intermetallic Hf₅Ga (Cmmm) / r²SCAN / electrons per atom (filled shells, Hf 5d): 3.0 / band centre from the Fermi level (filled shells, Hf 5d): -1.68 eV / electrons per atom (filled shells, Ga 4s): 1.1 / band centre from the Fermi level (filled shells, Ga 4s): -6.96 eV / electrons per atom (filled shells, Ga 4p): 2.5 / band centre from the Fermi level (filled shells, Ga 4p): -2.64 eV
NdRh₂B₂C (I4/mmm) / r²SCAN / electrons per atom (filled shells, Nd 5d): 1.8 / band centre from the Fermi level (filled shells, Nd 5d): -3.02 eV / electrons per atom (filled shells, Rh 4d): 8.2 / band centre from the Fermi level (filled shells, Rh 4d): -2.54 eV / electrons per atom (filled shells, B 2p): 2.4 / band centre from the Fermi level (filled shells, B 2p): -4.35 eV
CdZnTeSe (R3m) / r2SCAN+rVV10 / electrons per atom (filled shells, Te 5p): 5.1 / band centre from the valence band top (filled shells, Te 5p): -2.34 eV / electrons per atom (filled shells, Se 4p): 5.1 / band centre from the valence band top (filled shells, Se 4p): -3.17 eV
intermetallic La₃Pd₄Ga₂ (C2/m) / r²SCAN / electrons per atom (filled shells, La 5d): 2.0 / band centre from the Fermi level (filled shells, La 5d): -2.30 eV / electrons per atom (filled shells, La 4f): 0.2 / band centre from the Fermi level (filled shells, La 4f): -2.01 eV / electrons per atom (filled shells, Pd 4d): 9.2 / band centre from the Fermi level (filled shells, Pd 4d): -3.21 eV
yttrium iron arsenide (YFe₄As₂) (P4₂/mnm) / r²SCAN / electrons per atom (filled shells, As 4p): 4.0 / band centre from the Fermi level (filled shells, As 4p): -4.56 eV
CuMoO₃F₂ (P2₁/m) / r2SCAN+U / electrons per atom (filled shells, Cu 3d): 9.1 / band centre from the valence band top (filled shells, Cu 3d): -2.83 eV / electrons per atom (filled shells, Mo 4d): 3.2 / band centre from the valence band top (filled shells, Mo 4d): -4.01 eV / electrons per atom (filled shells, O 2p): 4.7 / band centre from the valence band top (filled shells, O 2p): -2.30 eV
lithium manganese tin selenide (Li₄MnSn₂Se₇) (Cc) / r2SCAN+rVV10 / electrons per atom (filled shells, Mn 3d): 5.3 / band centre from the valence band top (filled shells, Mn 3d): -2.35 eV / electrons per atom (filled shells, Sn 5s): 1.2 / band centre from the valence band top (filled shells, Sn 5s): -7.72 eV / electrons per atom (filled shells, Sn 5p): 2.0 / electrons per atom (filled shells, Se 4p): 4.9
La₆SeCl₈ (R3̄) / r2SCAN+rVV10 / electrons per atom (filled shells, Cl 3p): 5.2 / band centre from the Fermi level (filled shells, Cl 3p): -6.11 eV
scandium cobalt tin germanide (ScCo₄Sn₄Ge₂) (I4̄2m) / r²SCAN / electrons per atom (filled shells, Sn 5p): 2.7 / band centre from the Fermi level (filled shells, Sn 5p): -4.03 eV / electrons per atom (filled shells, Ge 4s): 1.5 / band centre from the Fermi level (filled shells, Ge 4s): -9.32 eV / electrons per atom (filled shells, Ge 4p): 2.9 / band centre from the Fermi level (filled shells, Ge 4p): -4.11 eV
itsiite (Ba₂CaSi₄B₂O₁₄) / r²SCAN / electrons per atom (filled shells, O 2p): 5.2 / band centre from the valence band top (filled shells, O 2p): -2.57 eV
Fr₃Rb₂AtO₆ (C2/m) / r²SCAN / electrons per atom (filled shells, Rb 4p): 6.0 / band centre from the valence band top (filled shells, Rb 4p): -9.70 eV / electrons per atom (filled shells, At 6p): 1.6 / band centre from the valence band top (filled shells, At 6p): -4.59 eV / electrons per atom (filled shells, O 2p): 5.1 / band centre from the valence band top (filled shells, O 2p): -1.23 eV
NaTeBr₄ (Cccm) / r2SCAN+rVV10 / electrons per atom (filled shells, Te 5s): 1.9 / band centre from the Fermi level (filled shells, Te 5s): -11.64 eV / electrons per atom (filled shells, Te 5p): 3.2 / electrons per atom (filled shells, Br 4p): 5.4 / band centre from the Fermi level (filled shells, Br 4p): -2.71 eV
thallium indium oxide (Tl₃InO₃) (P2₁/m) / r2SCAN+rVV10 / electrons per atom (filled shells, In 5p): 0.8 / band centre from the valence band top (filled shells, In 5p): -3.53 eV / electrons per atom (filled shells, O 2p): 4.9 / band centre from the valence band top (filled shells, O 2p): -2.42 eV
BaMnAsO6 (P312) / r2SCAN+U / electrons per atom (filled shells, As 4p): 1.1 / band centre from the Fermi level (filled shells, As 4p): -5.12 eV / electrons per atom (filled shells, O 2p): 4.9 / band centre from the Fermi level (filled shells, O 2p): -2.44 eV
intermetallic La₂MnAl₃ (R3̄m) / r²SCAN / electrons per atom (filled shells, La 5d): 2.4 / band centre from the Fermi level (filled shells, La 5d): -1.99 eV / electrons per atom (filled shells, La 4f): 0.2 / band centre from the Fermi level (filled shells, La 4f): -1.29 eV / electrons per atom (filled shells, Mn 3d): 5.4 / band centre from the Fermi level (filled shells, Mn 3d): -3.18 eV
strontium silver aluminum selenide (SrAg₂AlSe₄) (I222) / r2SCAN+rVV10 / electrons per atom (filled shells, Ag 4d): 9.7 / band centre from the Fermi level (filled shells, Ag 4d): -4.00 eV / electrons per atom (filled shells, Al 3p): 1.7 / electrons per atom (filled shells, Se 4p): 4.9 / band centre from the Fermi level (filled shells, Se 4p): -2.57 eV
mercury plutonium ruthenium oxide (HgPuRuO₆) (C2/c) / r2SCAN+U / electrons per atom (filled shells, Hg 5d): 9.8 / band centre from the valence band top (filled shells, Hg 5d): -5.57 eV / electrons per atom (filled shells, Pu 6d): 1.5 / band centre from the valence band top (filled shells, Pu 6d): -4.20 eV / electrons per atom (filled shells, Pu 5f): 4.7 / band centre from the valence band top (filled shells, Pu 5f): -2.10 eV
cesium sodium yttrium bromide (Cs₂NaYBr₆) (P2₁/c) / r2SCAN+rVV10 / electrons per atom (filled shells, Cs 5p): 6.0 / band centre from the valence band top (filled shells, Cs 5p): -6.49 eV / electrons per atom (filled shells, Y 4d): 1.7 / electrons per atom (filled shells, Br 4p): 5.6 / band centre from the valence band top (filled shells, Br 4p): -1.08 eV
Ac₂CdN₂Br₂ (C2/m) / r2SCAN+rVV10 / electrons per atom (filled shells, Cd 4d): 9.9 / band centre from the valence band top (filled shells, Cd 4d): -7.50 eV / electrons per atom (filled shells, Ac 6d): 1.5 / band centre from the valence band top (filled shells, Ac 6d): -2.12 eV / electrons per atom (filled shells, Ac 5f): 0.5 / band centre from the valence band top (filled shells, Ac 5f): -1.85 eV
C₁₇H₁₂Cl₂N₂O₂S₂ (P1̄) / r2SCAN+rVV10 / electrons per atom (filled shells, N 2p): 3.3 / band centre from the valence band top (filled shells, N 2p): -3.92 eV / electrons per atom (filled shells, S 3p): 3.9 / band centre from the valence band top (filled shells, S 3p): -2.80 eV / electrons per atom (filled shells, Cl 3p): 5.1 / band centre from the valence band top (filled shells, Cl 3p): -3.32 eV
intermetallic YAuGa (P6̄m2) / r²SCAN / electrons per atom (filled shells, Ga 4p): 2.6 / band centre from the Fermi level (filled shells, Ga 4p): -2.57 eV
Ba4B2ON4 (Cmce) / r²SCAN / electrons per atom (filled shells, N 2p): 4.4 / band centre from the valence band top (filled shells, N 2p): -1.91 eV
Fe₂(C₂O₄)(HPO₄)₂·4H₂O (P2₁/c) / r2SCAN+U+rVV10 / electrons per atom (filled shells, Fe 3d): 5.6 / band centre from the valence band top (filled shells, Fe 3d): -5.57 eV / electrons per atom (filled shells, H 1s): 0.4 / band centre from the valence band top (filled shells, H 1s): -7.03 eV / electrons per atom (filled shells, C 2p): 1.8 / band centre from the valence band top (filled shells, C 2p): -6.34 eV
RaAgTeF (P4/nmm) / r2SCAN+rVV10 / electrons per atom (filled shells, F 2p): 5.8 / band centre from the valence band top (filled shells, F 2p): -5.23 eV
CaAu7Zn5 (Imm2) / r²SCAN / electrons per atom (filled shells, Au 5d): 9.8 / band centre from the Fermi level (filled shells, Au 5d): -4.77 eV / electrons per atom (filled shells, Zn 3d): 10 / band centre from the Fermi level (filled shells, Zn 3d): -7.82 eV
intermetallic La₂IrPdAu (P4/nmm) / r²SCAN / electrons per atom (filled shells, Pd 4d): 9.4 / band centre from the Fermi level (filled shells, Pd 4d): -2.59 eV / electrons per atom (filled shells, Au 5d): 9.5 / band centre from the Fermi level (filled shells, Au 5d): -4.98 eV
intermetallic ScNiAl₃ (Pnma) / r²SCAN / electrons per atom (filled shells, Sc 3d): 1.9 / band centre from the Fermi level (filled shells, Sc 3d): -1.66 eV / electrons per atom (filled shells, Ni 3d): 8.9 / band centre from the Fermi level (filled shells, Ni 3d): -2.54 eV / electrons per atom (filled shells, Al 3p): 2.3 / band centre from the Fermi level (filled shells, Al 3p): -3.48 eV
C₁₆H₁₉NO₂ (C2) / r2SCAN+rVV10 / electrons per atom (filled shells, C 2p): 2.9 / band centre from the valence band top (filled shells, C 2p): -4.22 eV / electrons per atom (filled shells, H 1s): 0.7 / band centre from the valence band top (filled shells, H 1s): -5.32 eV / electrons per atom (filled shells, O 2p): 4.7 / band centre from the valence band top (filled shells, O 2p): -2.76 eV
intermetallic Nb₅Zn (Cmmm) / r²SCAN / electrons per atom (filled shells, Nb 4d): 4.3 / band centre from the Fermi level (filled shells, Nb 4d): -1.76 eV / electrons per atom (filled shells, Zn 3d): 9.9 / band centre from the Fermi level (filled shells, Zn 3d): -7.07 eV
NdCo2Ge2 (I4/mmm) / r²SCAN / electrons per atom (filled shells, Ge 4p): 3.0 / band centre from the Fermi level (filled shells, Ge 4p): -3.33 eV
Cs5OsO6 (C2/m) / r²SCAN / electrons per atom (filled shells, Cs 5p): 5.9 / band centre from the valence band top (filled shells, Cs 5p): -9.60 eV / electrons per atom (filled shells, Os 5d): 4.9 / band centre from the valence band top (filled shells, Os 5d): -6.05 eV / electrons per atom (filled shells, O 2p): 5.0 / band centre from the valence band top (filled shells, O 2p): -3.32 eV
La2Ir4GaSn3 (P-4m2) / r²SCAN / electrons per atom (filled shells, Sn 5p): 2.6 / band centre from the Fermi level (filled shells, Sn 5p): -3.50 eV